DFT results

crystal	symmetry	system	method	result
GaPd$_4$Sn$_2$	P1	-	DFT (r2SCAN)	energy above hull 86 meV/atom; cohesive energy 4.16 eV/atom; states at Fermi level 0.29 per eV per atom; unenhanced Sommerfeld coefficient 4.83 mJ/(mol K²); density 10.09 g/cm³; formation energy with spin-orbit coupling -0.472 eV/atom
Pt$_2$TiZn$_3$	C2/m	-	DFT (r2SCAN)	energy above hull 36 meV/atom; cohesive energy 4.03 eV/atom; states at Fermi level 0.29 per eV per atom; unenhanced Sommerfeld coefficient 4.08 mJ/(mol K²); density 12.12 g/cm³; formation energy with spin-orbit coupling -0.611 eV/atom
MnS$_5$SbSn$_2$	Cmc2$_1$	-	r2SCAN+rVV10	energy above hull 118 meV/atom; cohesive energy 3.65 eV/atom; states at Fermi level 0.13 per eV per atom; unenhanced Sommerfeld coefficient 2.70 mJ/(mol K²); density 4.48 g/cm³; formation energy with spin-orbit coupling -0.469 eV/atom
Ga$_2$Mn$_2$Si	P$\bar{3}$m1	under biaxial strain of -1% in the (0001) plane	PBEsol+DMFT	electronic heat capacity coefficient γ 54.10 mJ/(mol K²)